Calculated properties

ScMgAu4Zn2 (space group R-3m)
functional: r2SCAN meta-GGA
energy above the convex hull: 34 meV per atom
cohesive energy: 3.32 eV atom⁻¹
total density of states (TDOS) at E_F: 0.34 per eV per atom
bare electronic specific heat coefficient γ: 6.32 mJ/(mol K²)
calculated density: 12.1 g/cm^3
formation energy E_f calculated with spin–orbit coupling (SOC): -0.533 eV atom⁻¹

In2Ga4Sn3 (space group C2/m)
functional: r2SCAN meta-GGA
energy above the convex hull: 123 meV per atom
cohesive energy: 2.76 eV atom⁻¹
total density of states (TDOS) at E_F: 0.43 per eV per atom
bare electronic specific heat coefficient γ: 9.09 mJ/(mol K²)
calculated density: 6.73 g/cm^3
formation energy E_f calculated with spin–orbit coupling (SOC): 0.123 eV atom⁻¹

Sc2PtGa (space group P4/mmm)
functional: r2SCAN meta-GGA
energy above the convex hull: 44 meV per atom
cohesive energy: 5.14 eV atom⁻¹
total density of states (TDOS) at E_F: 0.38 per eV per atom
bare electronic specific heat coefficient γ: 3.60 mJ/(mol K²)
calculated density: 8.10 g/cm^3
formation energy E_f calculated with spin–orbit coupling (SOC): -0.981 eV atom⁻¹

BaCu7Zn5 (space group Imm2)
functional: r2SCAN meta-GGA
energy above the convex hull: 114 meV per atom
cohesive energy: 2.84 eV atom⁻¹
total density of states (TDOS) at E_F: 0.41 per eV per atom
bare electronic specific heat coefficient γ: 12.6 mJ/(mol K²)
calculated density: 7.64 g/cm^3

YNi3B2 (space group P6/mmm)
functional: r2SCAN meta-GGA
energy above the convex hull: 73 meV per atom
cohesive energy: 5.53 eV atom⁻¹
total density of states (TDOS) at E_F: 0.62 per eV per atom
bare electronic specific heat coefficient γ: 8.76 mJ/(mol K²)
calculated density: 7.19 g/cm^3

Ir2NiSi (space group I4/mcm)
functional: r2SCAN meta-GGA
energy above the convex hull: 2 meV per atom
cohesive energy: 6.33 eV atom⁻¹
total density of states (TDOS) at E_F: 0.43 per eV per atom
bare electronic specific heat coefficient γ: 4.04 mJ/(mol K²)
calculated density: 15.12 g/cm^3
formation energy E_f calculated with spin–orbit coupling (SOC): -0.419 eV atom⁻¹

MoSb2 (space group C2/m)
functional: r2SCAN meta-GGA
energy above the convex hull: 6 meV per atom
cohesive energy: 3.57 eV atom⁻¹
total density of states (TDOS) at E_F: 0.32 per eV per atom
bare electronic specific heat coefficient γ: 2.28 mJ/(mol K²)
calculated density: 8.75 g/cm^3
formation energy E_f calculated with spin–orbit coupling (SOC): 0.009 eV atom⁻¹

Sr2CuAu3Ge4 (space group P-4m2)
functional: r2SCAN meta-GGA
energy above the convex hull: 22 meV per atom
cohesive energy: 3.80 eV atom⁻¹
total density of states (TDOS) at E_F: 0.35 per eV per atom
bare electronic specific heat coefficient γ: 8.3 mJ/(mol K²)
calculated density: 8.93 g/cm^3
formation energy E_f calculated with spin–orbit coupling (SOC): -0.487 eV atom⁻¹

TiRh6Ga (space group P4/mmm)
functional: r2SCAN meta-GGA
energy above the convex hull: 21 meV per atom
cohesive energy: 5.53 eV atom⁻¹
total density of states (TDOS) at E_F: 0.76 per eV per atom
bare electronic specific heat coefficient γ: 14.40 mJ/(mol K²)
calculated density: 11.01 g/cm^3

Y2In3Si (space group Pmm2)
functional: r2SCAN meta-GGA
energy above the convex hull: 197 meV per atom
cohesive energy: 3.81 eV atom⁻¹
total density of states (TDOS) at E_F: 0.39 per eV per atom
bare electronic specific heat coefficient γ: 5.52 mJ/(mol K²)
calculated density: 6.30 g/cm^3

ThZnGe2 (space group I4/mmm)
functional: r2SCAN meta-GGA
energy above the convex hull: 0.0 meV per atom
cohesive energy: 4.35 eV atom⁻¹
total density of states (TDOS) at E_F: 0.12 per eV per atom
bare electronic specific heat coefficient γ: 1.16 mJ/(mol K²)
calculated density: 8.72 g/cm^3
formation energy E_f calculated with spin–orbit coupling (SOC): -0.557 eV atom⁻¹

Y4SiSeS2 (space group P2/m)
functional: r2SCAN meta-GGA
energy above the convex hull: 21 meV per atom
cohesive energy: 5.62 eV atom⁻¹
total density of states (TDOS) at E_F: 0.32 per eV per atom
bare electronic specific heat coefficient γ: 6.00 mJ/(mol K²)
calculated density: 4.77 g/cm^3